First-principles data

* SbO2F (Cc), Sb self-interstitial (Sb_{i}): r2SCAN with HSE06 band edges (remark: further charges may be stable) transition level above valence band (+5/+4) 1.08 eV, transition level below conduction band (+5/+4) 2.16 eV, transition level above valence band (+4/+3) 1.09 eV, transition level below conduction band (+4/+3) 2.15 eV, transition level above valence band (+3/+1) 2.74 eV, transition level below conduction band (+3/+1) 0.50 eV
* monoclinic HfO2 (P21/c), F on O's site next to Sn on Hf's site: HSE06 hybrid DFT transition level above valence band (+1/-1) 4.14 eV, transition level below conduction band (+1/-1) 1.54 eV
* LaSi2P6 (Cmc21), O on P's site, site 8b at 0.21 0.12 0.04: r2SCAN with HSE06 band edges transition level above valence band (+1/-1) 1.07 eV, transition level below conduction band (+1/-1) 0.39 eV
* Hf3SiO8 (I-42m), interstitial H: DD-RSH-CAM transition level above valence band (+1/-1) 5.06 eV, transition level below conduction band (+1/-1) 2.45 eV
* monoclinic ZrO2, H–H defect pair (H_{i}–H_{i}): HSE06 hybrid DFT transition level above valence band (+2/0) 3.50 eV, transition level below conduction band (+2/0) 1.71 eV, transition level above valence band (0/-2) 4.48 eV, transition level below conduction band (0/-2) 0.73 eV
* La4Al2O9 (P2_1/c), Al vacancy (V_{Al}), 4e site (0.15, 0.19, 0.62): r2SCAN with HSE06 band edges transition level above valence band (+3/+2) 0.99 eV, transition level below conduction band (+3/+2) 4.73 eV, transition level above valence band (+2/+1) 1.39 eV, transition level below conduction band (+2/+1) 4.32 eV, transition level above valence band (+1/0) 1.67 eV, transition level below conduction band (+1/0) 4.05 eV
* MgTi2O2(PO4)2 (P21/c), Li on Mg's site: r2SCAN with HSE06 band edges (remark: further charges may be stable) transition level above valence band (0/-1) 1.22 eV, transition level below conduction band (0/-1) 3.84 eV
* MgZn3O4 (Pmn2_1), F substitutional on O (F_{O}), Wyckoff position 2a (0, 0.83, 0.12): HSE06 hybrid DFT transition level above valence band (+1/0) 3.15 eV, transition level below conduction band (+1/0) 0.06 eV
* zinc-blende ZnTe, Zn antisite on the Te site (Zn_{Te}): r2SCAN+rVV10 with HSE06 band edges transition level above valence band (-1/-2) 1.83 eV, transition level below conduction band (-1/-2) 0.49 eV
* TbErAg2Se4 (Cmm2), Sr on Ag's site: r2SCAN with HSE06 band edges (remark: 4f levels left out) transition level above valence band (+1/0) 1.80 eV, transition level below conduction band (+1/0) 0.02 eV
* Ca3(BO3)2 (R-3c), interstitial H: DD-RSH-CAM transition level above valence band (+1/-1) 5.30 eV, transition level below conduction band (+1/-1) 3.50 eV
* Cd3Te2Se (Cc), Se antisite on the Cd site (Se_{Cd}), Wyckoff position 4a (0.0, 0.24, 0.52): HSE06 hybrid DFT (remark: further charges may be stable) transition level above valence band (+2/+1) 0.04 eV, transition level below conduction band (+2/+1) 1.43 eV, transition level above valence band (+1/0) 0.25 eV, transition level below conduction band (+1/0) 1.22 eV, transition level above valence band (0/-2) 1.38 eV, transition level below conduction band (0/-2) 0.09 eV
* RbCu2VS4 (Ama2), S vacancy (Vac_{S}), site multiplicity 4, Wyckoff letter b, coordinates 0.25, 0.3, 0.51: r2SCAN with HSE06 band edges (remark: further charges may be stable) transition level above valence band (+1/0) 1.17 eV, transition level below conduction band (+1/0) 0.97 eV
* YZnPO (R-3m), Mg substitutional on Y (Mg_{Y}): HSE06 hybrid DFT transition level above valence band (0/-1) 0.02 eV, transition level below conduction band (0/-1) 2.02 eV
* SrCuSeF (P4/nmm), F vacancy (V_{F}): HSE06 hybrid DFT transition level above valence band (+1/0) 1.68 eV, transition level below conduction band (+1/0) 0.80 eV
* CH10AlFN2O6P2 (Cmcm), Mg substitutional on Al (Mg_{Al}): HSE06 hybrid DFT (remark: further charges may be stable) transition level above valence band (0/-1) 0.93 eV, transition level below conduction band (0/-1) 6.41 eV
* Mg3Al2Si3O12 (Ia-3d), Mg vacancy: DD-RSH-CAM transition level above valence band (+2/0) 1.80 eV, transition level below conduction band (+2/0) 7.44 eV, transition level above valence band (0/-1) 2.95 eV, transition level below conduction band (0/-1) 6.29 eV, transition level above valence band (-1/-2) 3.00 eV, transition level below conduction band (-1/-2) 6.25 eV
* TiNb2O7 (Cm), O vacancy (V_{O}), Wyckoff position 2a (0.54, 0, 0.55): DD-RSH-CAM (remark: further charges may be stable; By its imaginary polar vibration the perfect crystal would distort at 0 K, and these numbers are for the undistorted form) transition level above valence band (+2/+1) 3.79 eV
* Mg4ZnSe5 (R3m), Mg vacancy, site 3a at 0 0 0.4: r2SCAN+rVV10 with HSE06 band edges transition level above valence band (-1/-2) 1.83 eV, transition level below conduction band (-1/-2) 1.21 eV
* HfTiO4 (I4_1/a), Ti antisite on the Hf site (Ti_{Hf}): r2SCAN with HSE06 band edges transition level above valence band (+2/0) 0.68 eV, transition level below conduction band (+2/0) 4.29 eV, transition level above valence band (0/-1) 3.70 eV, transition level below conduction band (0/-1) 1.27 eV, transition level above valence band (-1/-2) 4.22 eV
* BaYAgSe3 (Cmcm), Ag vacancy (V_{Ag}): DD-RSH-CAM transition level above valence band (0/-1) 0.03 eV, transition level below conduction band (0/-1) 2.36 eV
* IrP3O9 (P-1), O vacancy (V_{O}), lattice site 2i, frac. coords [0.33, 0.88, 0.07]: r2SCAN with HSE06 band edges (remark: further charges may be stable) transition level above valence band (0/-1) 3.10 eV, transition level below conduction band (0/-1) 1.13 eV
* Cs2RbGe2Br7 (C2/m), Rb vacancy (V_{Rb}): HSE06 hybrid DFT transition level above valence band (0/-1) 0.00 eV, transition level below conduction band (0/-1) 1.77 eV
* CdBeSe2 (Pna21), interstitial Cd: r2SCAN with HSE06 band edges transition level above valence band (+2/+1) 1.84 eV, transition level below conduction band (+2/+1) 0.98 eV, transition level above valence band (+1/0) 2.16 eV, transition level below conduction band (+1/0) 0.65 eV, transition level above valence band (0/-1) 2.78 eV, transition level below conduction band (0/-1) 0.03 eV